Simulation summary

When FK5O16Pr4Si4 [I-4] is calculated with r2SCAN meta-GGA, the static dielectric constant is 10.3.
When NaCuC2 [P4/mmm] (-1% biaxial strain in the (110) plane) is calculated with r2SCAN meta-GGA (remark: doubtful), the static dielectric constant is 6.6.
We ran r2SCAN meta-GGA on the bismuth scandium indium oxide BiScIn2O6 [R3] and found that its static dielectric constant is 24.7.
When Li2S3ScSeY [Pm] is calculated with r2SCAN meta-GGA, the static dielectric constant is 20.0.
We ran r2SCAN+U and HSE06 on the indium gallium chromium fluoride InGaCrF6 [C2] and found that its static dielectric constant is 10.5.
When BaBr2·2H2O [C2/c] is calculated with r2SCAN meta-GGA, the static dielectric constant is 8.6. In the lab, it shows a static permittivity of 10.95 (291 K, at 63 MHz, powder value converted to compact solid, high-frequency powder measurement).
When Be4Si3CN8 [C2] (-3.6% uniaxial strain along [001]) is calculated with r2SCAN+D3(BJ), the static dielectric constant is 8.3.
We ran DFT (PBEsol) on the sodium lithium potassium iodide NaLi2KI4 [I-42m] and found that its static dielectric constant is 4.7.
When BaNi2O8P2 [R-3] is calculated with PBEsol+U, the static dielectric constant is 10.0.
When α-La2O9W2 is calculated with r2SCANh, the static dielectric constant is 23.6.
We ran r2SCAN+rVV10 on the calcium gallium oxide Ca3Ga4O9 [Cmm2] and found that its static dielectric constant is 10.3.
We ran r2SCAN meta-GGA on the magnesium gallium hafnium oxide MgGa2HfO6 [R3] and found that its static dielectric constant is 15.1.
When Rh2O3(III)-type In2O3 is calculated with r2SCAN meta-GGA, the static dielectric constant is 12.8.
When the calcium tantalum oxide CaTa2O6 [Pnma] is calculated with PBE+D3, the static dielectric constant is 41.7. In experiments on CaTa2O6 (phase not stated), the static permittivity is 21.2 (ceramic, microwave frequency).
We ran r2SCAN meta-GGA on CsLiO4Te [F-43m] and found that its static dielectric constant is 8.6.
When CGeO7Y2 [P-1] is calculated with r2SCAN meta-GGA, the static dielectric constant is 11.6.
When ordered Sr0.25Ca0.75O [Pm-3m] is calculated with r2SCAN+D4, the static dielectric constant is 17.9.
We ran DFT (PBEsol) on ordered Mg0.5Hg0.5S [Pmc21] (remark: doubtful) and found that its static dielectric constant is 11.3.
When the palladium gallium fluoride PdGaF6 [P-1] is calculated with r2SCAN and HSE06, the static dielectric constant is 6.2.
We ran DFT (PBEsol) on ordered Rb2Se0.5Te0.5 [R-3m] (-2.4% biaxial strain in the (11-20) plane) and found that its static dielectric constant is 6.0.
When Fe2O5P [C2/c] is calculated with r2SCAN+U, with PBEsol+U's ε∞, the static dielectric constant is 26.8.
When Mg2SeTe [P3m1] is calculated with DFT (PBEsol), the static dielectric constant is 7.9.
We ran r2SCAN meta-GGA on O6SbScZn2 [R3] (+1.2% uniaxial strain along [0001]) and found that its static dielectric constant is 18.8.
When tetragonal O3PbTi [P4mm] is calculated with r2SCAN meta-GGA, the static dielectric constant is 40.1. Experimentally, O3PbTi (P4mm) has a static permittivity of 200 (perovskite, approximate value).
We ran DFT (PBEsol) on OsSb4Si4 [P1] (remark: doubtful) and found that its static dielectric constant is 24.9.
We ran r2SCAN+rVV10 on MgSiAsP [I212121] and found that its static dielectric constant is 10.4.
When zincblende GaN is calculated with DFT (PBEsol), the static dielectric constant is 10.6. In experiments on GaN (F-43m), the static permittivity is 9.3 (zincblende).
We ran r2SCAN+U and HSE06 on the strontium lanthanum manganese oxide Sr4LaMn5O13 [Pm] and found that its static dielectric constant is 19.3.
When the nickel palladium titanium oxide Ni2PdTiO6 [R3] is calculated with r2SCAN+U and HSE06, the static dielectric constant is 23.4.
We ran PBE+U on NiTa2O6 [P42/mnm] and found that its static dielectric constant is 33.8. Experimentally, it has a static permittivity of 25 (ceramic, at microwave frequency).
When foordite Nb2O6Sn (-2.4% uniaxial strain along [100]) is calculated with r2SCAN meta-GGA, the static dielectric constant is 79.6.
When the barium strontium lead sulfide Ba3SrPb2S8 [C2] is calculated with r2SCAN meta-GGA, the static dielectric constant is 11.7.